crystal & space group & system & theory & remark & result & measured \\
\hline
C$_{2}$H$_{14}$F$_{2}$Fe$_{2}$N$_{2}$O$_{10}$S$_{2}$ & P$\bar{1}$, triclinic & - & r²SCAN+U+rVV10 & - & Curie temperature T$_{C}$ 11 K; magnetic transition temperature (MFA) 66 K; Weiss temperature -66 K; magnon bandwidth 8.7 meV & - \\
MgBe$_{2}$SeS$_{2}$ & Cc, monoclinic & - & DFT-r2SCAN & - & wavenumber of the lowest-lying optical phonon at the Brillouin zone centre (negative if imaginary) 95.17 cm^-1 & - \\
tricalcium divanadate & C2/c, monoclinic & - & DFT-r2SCAN & - & E$_{form}$ -3.09 eV/atom & Ca3V2O8 (R3c): formation enthalpy -3782.5 kJ/mol, or -3.0156 eV/atom (298 K) \\
Mg$_{3}$Ta$_{2}$O$_{8}$ & Cmce, orthorhombic & evaluated at temperature T = 300 K & DFT-r2SCAN & - & lattice component of thermal conductivity (κ$_{l}$) 8.4 W m-1 K-1; lattice contribution to thermal conductivity in the isotopically pure limit 8.4 W m-1 K-1; lattice thermal conductivity of a polycrystal with 100 nm grains 4.7 W m-1 K-1; lattice thermal diffusivity 3.3 mm²/s; ρc_v 2.55 MJ/(m³ K); heat-capacity-weighted anharmonic phonon linewidth as a percentage of frequency 1.9 & - \\
Na2CaVO(PO4)2 & Pnma & - & r²SCAN+U & - & average vanadium spin moment with its induced spin polarisation included 1 μB & - \\
barium hexafluoroarsenate & P$\bar{1}$, triclinic & - & r²SCAN+rVV10 shifted to the HSE06 gap & - & photon energy hν at the 1 per micron onset of direct absorption 8.30 eV; calculated absorption threshold measured from the band-gap energy 0.28 eV; photon energy hν at the 10 per micron onset of direct absorption 8.73 eV; optical absorption coefficient for vertical transitions at a wavelength of 589 nm 0.00 per μm; ideal solar cell efficiency for a 0.5 μm thick absorber with direct absorption only 0.0 % & - \\
MgAg$_{5}$ & R32, rhombohedral & - & DFT-r2SCAN & - & mean atomic volume 17.4 Å³/atom & - \\
BaAg$_{2}$Al & R$\bar{3}$m, rhombohedral & - & HISS+SOC & - & calculated E$_{gap}$ 0.00 eV & - \\
Ge4SeTe3 & Cmmm & - & PET-MAD-S 1.6 (machine-learned potential) & - & wavenumber of the lowest-lying optical phonon at the Brillouin zone centre (negative if imaginary) -118.4 cm^-1 & - \\
Ta$_{2}$CrAl$_{3}$ & R$\bar{3}$m, rhombohedral & - & DFT-r2SCAN & - & absolute local spin moment on Cr including SOC 2.58 μB & - \\
K$_{4}$SeTe & P4/mmm, tetragonal & - & GW (G0W0 from r²SCAN) & - & calculated direct band gap 3.824 eV & - \\
wurtzite beryllium telluride & P6$_{3}$mc, hexagonal & - & DFT-r2SCAN & - & main Raman peak position 453 cm^-1; area percentage of the strongest Raman peak 37; scattering efficiency of the strongest Raman-active phonon 220 ×10⁻⁹ per cm per sr; Raman efficiency (total) 580 ×10⁻⁹ per cm per sr; directionally averaged high-frequency permittivity 6.83 & BeTe (zinc blende, F-43m): electronic permittivity 7 (298 K, infrared reflection) \\
CsCdBrCl2 & P4/mmm & - & PET-OMAD-S (machine-learned potential) & doubtful: the cell and its end members may not have kept one structure & energy relative to the composition-weighted average of CsCdCl$_{3}$ and CsCdBr$_{3}$ in their Pm$\bar{3}$m forms 5.361 meV/atom & - \\
ScSi & Pnma & - & DFT-r2SCAN & - & avg. Im ε$_{inter}$ for λ from 800 to 2500 nm 22 & - \\
crystalline Nb3Zr on amorphous HfO2 & - & - & DFT-r2SCAN & a learned potential made the glass & work function Φ of the detached electrode 4.254 eV; unrelaxed W$_{sep}$ 3.297 J m⁻² & - \\
LaFe$_{2}$Ga$_{9}$ & P6/mmm, hexagonal & - & r²SCAN + spin-orbit coupling & - & m$_{L}$(Fe) with spins along the a direction 0.037 μB & - \\
silicon barium yttrium oxynitride glass (Si$_{0.73}$Ba$_{0.21}$Y$_{0.06}$O$_{0.542}$N$_{0.812}$) & - & - & r²SCAN+rVV10 & a learned potential made the glass & glass-limit thermal conductivity at 300 K from Cahill's formula 1.1 W m-1 K-1; high-temperature amorphous limit of thermal conductivity (Cahill–Pohl) 1.2 W m-1 K-1; P-wave velocity V$_{P}$ 6.15 km s⁻¹; transverse elastic wave velocity 3.39 km s⁻¹ & - \\
CdMnSnCl$_{6}$ & P$\bar{3}$1c, trigonal & recoil-free γ-ray resonance absorption by tin-119 & r²SCAN+rVV10 & - & Sn Mössbauer isomer shift with respect to CaSnO$_{3}$ or SnO$_{2}$ 4.37 mm/s; Sn Mössbauer ΔE$_{Q}$ 0.00 mm/s; EFG V$_{zz}$ (Sn) 0.052 ×10²¹ V/m²; asymmetry parameter η of the Sn EFG tensor 0.00 & - \\
sudovikovite (platinum(IV) selenide) & - & - & r²SCAN + spin-orbit coupling & The undoped crystal's own electrons and holes change the coefficient by 10 μV/K or more up to 10²⁰ per cm³ at 300 K, up to 10²⁰ at 600 K and up to 10²¹ at 900 K, and the second set's often at heavier doping and lower temperature too. Those values, of which some even have their sign reversed, hang on the overlap, and on giving electrons and holes the same relaxation time. r2SCAN can close a real gap. HSE06 gives these bands no gap & Seebeck coefficient S (undoped, DOS scattering, 300 K) -1 uV/K; Seebeck coefficient S (undoped, DOS scattering, 600 K) 20 uV/K; Seebeck coefficient S (undoped, DOS scattering, 900 K) 29 uV/K & - \\
KCuZrS$_{3}$ & Cmcm, orthorhombic & - & r²SCAN shifted to the HSE06 gap & - & calculated absorption threshold measured from the band-gap energy 0.05 eV; photon energy hν at the 10 per micron onset of direct absorption 2.59 eV; optical absorption coefficient for vertical transitions at a wavelength of 589 nm 2.6 per μm; ideal solar cell efficiency for a 0.5 μm thick absorber with direct absorption only 28.4 % & - \\
KEuW2O8 & C2/c & - & DFT-r2SCAN & - & elastic stiffness constant C$_{11}$ 123 GPa; elastic stiffness constant C$_{12}$ 55.1 GPa; elastic stiffness constant C$_{13}$ 70.7 GPa; elastic stiffness constant C$_{22}$ 155 GPa; elastic stiffness constant C$_{23}$ 81.9 GPa; elastic stiffness constant C$_{33}$ 156 GPa & - \\
barium cadmium diphosphate & P$\bar{1}$, triclinic & - & DFT-r2SCAN & - & electron polaron coupling constant α 3.44; conduction-band polaron binding energy 155 meV; polaron mass for electrons 1.2 m₀; valence-band Fröhlich constant 11.7; average energy of the polar longitudinal-optic modes 43 meV & - \\
YHfP$_{2}$ & - & (11$\bar{2}$0)-cut slab, thickness ≈ 8 Å, indices referred to the ordered cell & rev-vdW-DF2+U+SOC & - & work function Φ 4.01 eV & - \\
CaLaMg$_{2}$Au$_{4}$ & R$\bar{3}$m, rhombohedral & - & DFT-r2SCAN & - & elastic stiffness constant C$_{11}$ 114 GPa; elastic stiffness constant C$_{12}$ 52.6 GPa; elastic stiffness constant C$_{13}$ 44.0 GPa; elastic stiffness constant C$_{33}$ 61.4 GPa; elastic stiffness constant C$_{44}$ 25.6 GPa; elastic stiffness constant C$_{14}$ -2.6 GPa & - \\